Cs₄ZnAsP in R3m
functional: MACE-MPA-0+D3(BJ) (machine-learned potential)
unit cell volume (hexagonal axes): 890.0 Å³
number of atoms in the cell: 21
volume per atom: 42.38 Å³

CsHS in P2₁/m
functional: WC
unit cell volume (Z = 2): 176.0 Å³

RhPt₈ in I4/mmm
functional: GGA-PBEsol
unit cell volume: 267.6 Å³
number of formula units Z: 2

Mn₄₀Fe₁₅Be in P1
functional: r²SCAN
unit-cell volume: 718.5 Å³
number of formula units Z: 1

Sc₃Sb in Pm3̄n
functional: OFR2
conventional cell volume: 178.9 Å³
number of atoms in the cell: 8

Sn₃GeO₈ in Cmmm
functional: SevenNet-0 (machine-learned potential)
unit cell volume: 284.3 Å³
number of formula units Z: 2

LaYNi7 in R3m
functional: r²SCAN
unit cell volume (hexagonal axes, 54 atoms): 769.8 Å³

MgAs₂ in I4₁22
functional: r²SCAN
conventional cell volume: 289.6 Å³
number of atoms in the cell: 12
volume per atom: 24.13 Å³

Co3NiCu8 in P-3m1
functional: BEEF-vdW
unit cell volume: 142.0 Å³
number of atoms in the cell: 12

CsK2Cu2Cl7 in Cmcm
functional: r2SCAN+rVV10
cell volume V: 1212 Å³
number of atoms in the cell: 48

ScMgIn in P6₃/mmc
functional: r²SCAN
volume of the unit cell: 132.4 Å³
number of atoms in the cell: 6

LaRu₂SiP in I4mm
functional: GGA-PBEsol
volume of the unit cell (Z = 2): 168.9 Å³

MnTi₂O₅ in Cmcm
functional: r2SCAN+U
unit cell volume: 379.2 Å³
number of formula units Z: 4
volume per atom: 11.85 Å³

Zr₂FeZn₃ in R3̄m
functional: r²SCAN
volume of the conventional unit cell (hexagonal axes): 293.2 Å³
number of formula units Z: 3
volume per atom: 16.29 Å³

TiZr₅ in C2/m
functional: r²SCAN
volume of the conventional unit cell: 264.6 Å³
number of atoms in the cell: 12

Pb₃ZnSeTe₃ in Amm2
functional: rev-vdW-DF2
volume of the unit cell: 539.6 Å³
number of formula units Z: 2
volume per atom: 33.72 Å³

MgPb₃S₄ in R3̄m
functional: HSE
cell volume V (hexagonal axes, 24 atoms): 582.3 Å³
volume per atom: 24.26 Å³

SrCaZnWO₆ in Pc
functional: LDA
volume of the unit cell: 233.8 Å³
number of atoms in the cell: 20

Si₂CGe in Pmm2
functional: PET-MAD-S 1.6 (machine-learned potential)
volume of the unit cell (4 atoms): 61.74 Å³

α-cristobalite GeO₂
functional: r²SCAN
unit-cell volume (12 atoms): 176.6 Å³
volume per atom: 14.72 Å³

LaSc3 in Imm2
functional: r²SCAN
unit cell volume: 221.4 Å³
number of formula units Z: 2

PtSeS in P2₁/c
functional: GGA-PBEsol
conventional cell volume (Z = 4): 258.8 Å³

CdMg₄SSe₄ in I4̄m2
functional: LDA
unit cell volume: 509.9 Å³
number of atoms in the cell: 20
volume per atom: 25.49 Å³

AgSnGaF6 in P3
functional: rev-vdW-DF2
conventional cell volume (9 atoms): 123.0 Å³